Calculated properties

ordered Cd₀.₁₂₅Hg₀.₁₂₅Zn₀.₇₅Te₀.₃₇₅Se₀.₆₂₅ (space group Cm, No. 8) was studied in Stillinger-Weber (force field), where its unit cell volume equals 834.5 Å³ and its number of atoms in the cell equals 32.
Within r2SCAN+rVV10, BaSrMgCl6 (space group P-31c) is found to have a volume of the conventional unit cell of 543.4 Å³, a number of atoms in the cell of 18 and a volume per atom of 30.19 Å³.
Within DFT (PBE), Be2RuPt (space group P4/mmm) is found to have a unit cell volume (Z = 1) of 44.40 Å³.
SrSb₂O₄ (space group C2/m, No. 12) was studied in r2SCAN+rVV10, where its unit-cell volume (28 atoms) equals 503.7 Å³ and its volume per atom equals 17.99 Å³.
Within SevenNet-l3i5 (machine-learned potential), intermetallic PdPt₂ (space group P3̄m1, No. 164) is found to have a conventional cell volume of 46.84 Å³ and a number of formula units Z of 1.
Within PET-OMat-S+D3(BJ) (machine-learned potential), LiOH (space group P4/nmm, No. 129) is found to have a unit cell volume (Z = 2) of 50.35 Å³.
intermetallic AgMo₇ (space group Im3̄m, No. 229) was studied in EAM (force field), where its volume of the conventional unit cell equals 255.1 Å³, its number of atoms in the cell equals 16 and its volume per atom equals 15.94 Å³.
RbTlO2 (space group R-3m) was studied in DFT (PBEsol), where its conventional cell volume (hexagonal axes) equals 199.2 Å³, its number of formula units Z equals 3 and its volume per atom equals 16.60 Å³.
Within DFT (r2SCAN), Ti(SeO₃)₂ (space group P2₁/c, No. 14) is found to have a unit-cell volume (18 atoms) of 254.2 Å³.
Within PBE+D3, SbSI (space group Pnma, No. 62) is found to have a unit cell volume (12 atoms) of 366.1 Å³ and a volume per atom of 30.51 Å³.
the tantalum vanadium nitride Ta₂VN₃ (space group P6̄2c, No. 190) was studied in DFT (r2SCAN), where its cell volume (Z = 2) equals 128.3 Å³.
Zn2STe (space group I-42d) was studied in Stillinger-Weber (force field), where its volume of the unit cell equals 386.8 Å³ and its number of formula units Z equals 4.
Mg6Se5S (space group P-62m) was studied in MACE-MPA-0 (machine-learned potential), where its cell volume V (12 atoms) equals 246.8 Å³.
the nickel rhodium telluride NiRhTe₄ (space group P2/m, No. 10) was studied in r2SCAN+rVV10, where its conventional cell volume (Z = 1) equals 140.3 Å³.
Within hybrid DFT (HSE06), RbKCsTiOF₅ (space group Imm2, No. 44) is found to have a cell volume V (Z = 2) of 429.3 Å³ and a volume per atom of 21.47 Å³.
Within BLYP, intermetallic VRuAuZn (space group F4̄3m, No. 216) is found to have a unit cell volume (16 atoms) of 249.2 Å³ and a volume per atom of 15.58 Å³.